Computed values

Compound; Space group; Case; Functional; Remark; E_form [eV]
MnGaGe; P4/nmm; neutral Mn vacancy, Mn-rich; r2SCAN; -; 0.81
titanium tin niobium sulfide TiSn₃NbS₁₀; P3m1, trigonal; V(S)⁰ (site 1 of 10), supercell size: 45 atoms, reference: pure elements; MACE-MPA-0 (machine-learned potential); doubtful: it includes the strain energy of another functional's geometry; 1.26
zirconium aluminum carbide Zr₃Al₄C₆; R3̄m, rhombohedral; V(C)⁰, Wyckoff position 6c at (0, 0, 0.19), C-rich limit; r2SCAN; -; 0.02
orthorhombic platinum monosilicide; -; V(Si)⁰, in the silicon-rich limit; r2SCAN; -; 0.32
Zr-Ti-Zn compound Zr₅TiZn₆; Cmmm, orthorhombic; V(Zn)⁰ (next to 1 Ti, 6 Zn and 7 Zr), supercell size: 36 atoms, reference: pure elements; r2SCAN+rVV10; -; 1.99
Ni-In-Sn compound Ni₆InSn; P6̄m2, hexagonal; In(Ni)⁰ (site 1 of 2), supercell size: 24 atoms, reference: pure elements; HSE06; doubtful: it includes the strain energy of another functional's geometry; 0.43
Ir-Pt-Cu-Al compound IrPt₂CuAl₈; C222, orthorhombic; Cu(Pt)⁰ (next to 8 Al and 2 Ir), supercell size: 36 atoms, reference: pure elements; SevenNet-0 (machine-learned potential); -; 1.87
Ir-Ga compound IrGa₂; P6̄2m, hexagonal; V(Ga)⁰ (12-fold site), 27-atom supercell, Ga-rich conditions; SevenNet-0 (machine-learned potential); -; 1.04
Hf₂CN; R3m, rhombohedral; N(C)⁰, supercell size: 28 atoms, reference: pure elements; PET-MAD-S 1.6 (machine-learned potential); -; -2.08
calcium platinum aluminum germanide Ca₂Pt₃AlGe₄; P4̄m2, tetragonal; V(Pt)⁰ (4-fold site), supercell size: 30 atoms, reference: pure elements; PBEsol; -; 2.03
silver zirconium telluride Ag₈ZrTe₆; R3̄, rhombohedral; V(Ag)⁰, in the silver-rich limit; r2SCAN+rVV10; -; 0.18
magnesium iridium copper oxide Mg₂IrCuO₆; R3, rhombohedral; V(Mg)⁰ (site 1 of 2), supercell size: 40 atoms, reference: pure elements; mBEEF; doubtful: it includes the strain energy of another functional's geometry; 6.89
ordered In₀.₈₇₅Al₀.₁₂₅P; Fmm2, orthorhombic; V(In)⁰ (site 3 of 3), supercell size: 32 atoms, reference: pure elements; r2SCAN; doubtful; 4.78
potassium telluride K₂Te₅; C2/m, monoclinic; V(Te)⁰ (4-fold site), 28-atom supercell, K-rich conditions; HSE06; doubtful: it includes the strain energy of another functional's geometry; 0.91
YMo16O44; P1; neutral O vacancy, site 1a at 0.0 0.53 0.75, O-rich; r2SCAN+U; Another defect let the crystal relax to a form that is 6 meV per atom lower, so the crystal is unstable at 0 K, and these numbers are for the undistorted form; 3.45
CaCuPtGe2; I-4m2; neutral Ge vacancy, 25-atom cell, from the pure elements; HSE06; doubtful: it includes the strain energy of another functional's geometry; 1.45
magnesium rhodium bismuth oxide MgRh₂BiO₆; R3, rhombohedral; V(O)⁰ (3-fold site), supercell size: 40 atoms, reference: pure elements; LDA; doubtful: it includes the strain energy of another functional's geometry; 3.77
Ir-Cu-Al compound IrCuAl₂; Cmme, orthorhombic; V(Ir)⁰, supercell size: 32 atoms, reference: pure elements; r2SCAN; -; 3.65
baddeleyite-type tantalum oxide nitride; -; V(Ta)⁰, in the tantalum-rich limit; r2SCAN; -; 11.15
Zn₂Ge₃O₈; C2/m, monoclinic; V(Ge)⁰, Wyckoff 2a, (x, y, z) = (0, 0, 0), Ge-rich chemical potentials; r2SCAN; -; 9.86
scandium indium nitride Sc₆InN₇; R3̄, rhombohedral; Oᵢ⁰, supercell size: 28 atoms, reference: pure elements; rSCAN; doubtful: it includes the strain energy of another functional's geometry; 0.88
La-Zn compound LaZn₄; Cmcm, orthorhombic; V(La)⁰, 30-atom supercell, Zn-rich conditions; optB88-vdW; doubtful: it includes the strain energy of another functional's geometry; 2.63
Ga₄PAs₂Sb; Pm, monoclinic; V(Sb)⁰, supercell size: 32 atoms, reference: pure elements; LDA; doubtful: it includes the strain energy of another functional's geometry; 2.45
VSbO₅; P2₁2₁2₁, orthorhombic; Vac(O)⁰, in the oxygen-rich limit; r2SCAN; -; 2.89
barium copper fluoride Ba₂Cu₅F₁₄; C2/c, monoclinic; V(Ba)⁰, in the barium-rich limit; r2SCAN; -; 10.93
ZrPtS₃Te; P3m1, trigonal; V(Zr)⁰, supercell size: 24 atoms, reference: pure elements; HSE06; doubtful: it includes the strain energy of another functional's geometry; 9.09
SnGe₈C; Cm, monoclinic; Geᵢ⁰, supercell size: 30 atoms, reference: pure elements; PBEsol; doubtful: the reference from which the result counts may be unsound; -0.99
ordered Sn₀.₄Ge₀.₂Si₀.₄; P1, triclinic; V(Si)⁰ (site 3 of 4), supercell size: 30 atoms, reference: pure elements; HSE06; doubtful: it includes the strain energy of another functional's geometry; 3.10
D03 Fe3Co; Fm-3m; neutral Fe vacancy, site 4a at 0 0 0, Fe-rich; r2SCAN; -; 1.69
In₅GaP₂Sb₄; Pmm2, orthorhombic; V(In)⁰ (site 5 of 5), supercell size: 24 atoms, reference: pure elements; SevenNet-0 (machine-learned potential); -; 1.80
YbMgGe; Pnma; neutral Mg-on-Ge antisite, 24-atom cell, from the pure elements; AM05; doubtful: it includes the strain energy of another functional's geometry; 2.77
hafnium cobalt silicide HfCoSi; Pnma, orthorhombic; Siᵢ⁰, supercell size: 24 atoms, reference: pure elements; PBEsol; -; 2.79